DFT results

compound  space group  theory  remark  result
LaRhSe3  Pnma, no. 62  r2SCAN  -  unit cell volume (20 atoms) 446.0 Å³
vanadium(IV) oxide(R)  -  PBEsol  -  unit cell volume (6 atoms) 57.66 Å³
Rb2BeTiO4  Cm, no. 8  r2SCAN+rVV10  -  unit cell volume 238.2 Å³; number of atoms in the cell 16
Al2SnI6  R3, no. 146  PET-OMAD-S+D3(BJ) (machine-learned potential)  -  unit cell volume (hexagonal axes, Z = 3) 966.4 Å³
KNi2Se2  I4/mmm, no. 139  r2SCAN  -  unit cell volume 199.5 Å³; number of atoms in the cell 10
Sr3Ag2Mg2P4  P-3m1, no. 164  r2SCAN  -  unit cell volume 256.9 Å³; number of formula units Z 1; volume per atom 23.36 Å³
Y3ScCu4  Im-3m  LDA  -  unit cell volume 290.9 Å³; number of atoms in the cell 16
zinc(II) selenide  P6222, no. 180  HSE06  -  unit cell volume (6 atoms) 125.2 Å³
cobalt monophosphide  P63/mmc, no. 194  LDA  -  unit cell volume (Z = 2) 45.36 Å³
KAgF3  Pnma  HSE06  -  unit cell volume (20 atoms) 336.6 Å³
K3Zn2O4  C2/c, no. 15  r2SCAN  -  unit cell volume (Z = 4) 580.0 Å³
fcc xenon  -  PET-OMat-S+D3(BJ) (machine-learned potential)  -  unit cell volume (4 atoms) 251.0 Å³
ordered SrZnIn2.5Ga0.5  Amm2, no. 38  PBEsol  -  unit cell volume (20 atoms) 486.2 Å³; volume per atom 24.31 Å³
famatinite Cu3SbS4  I-42m, no. 121  r2SCAN  -  unit cell volume 309.9 Å³; number of formula units Z 2; volume per atom 19.37 Å³
W31N48  P-31m, no. 162  r2SCAN  -  unit cell volume (79 atoms) 867.4 Å³; volume per atom 10.98 Å³
Heusler Co2FeSi  -  r2SCAN  -  unit cell volume 175.7 Å³; number of atoms in the cell 16; volume per atom 10.98 Å³
molybdenum(IV) sulfide  P-6m2, no. 187  GFN1-xTB (tight binding)  doubtful: it relaxed to a cell whose proportions differ from the given one's by over 8%  unit cell volume (Z = 1) 57.18 Å³
Bi2ZnZrO6  P21  r2SCAN  -  unit cell volume (Z = 2) 268.2 Å³
ScCoZn  P-62m  r2SCAN  -  unit cell volume 138.2 Å³; number of formula units Z 3
CdSe  P3221  LDA  -  unit cell volume (Z = 3) 140.9 Å³
GdZnI5  Cc, no. 9  r2SCAN+rVV10  -  unit cell volume (28 atoms) 1114 Å³
bismuth fluoride  Cmcm, no. 63  PET-OMat-S+D3(BJ) (machine-learned potential)  -  unit cell volume (Z = 4) 218.5 Å³; volume per atom 13.66 Å³
Au8Sc7RhS16  R-3m, no. 166  r2SCANh  -  unit cell volume (hexagonal axes) 2126 Å³; number of atoms in the cell 96; volume per atom 22.15 Å³
Sc4Ag2InAl  R-3m  BEEF-vdW  -  unit cell volume (hexagonal axes) 506.7 Å³; number of atoms in the cell 24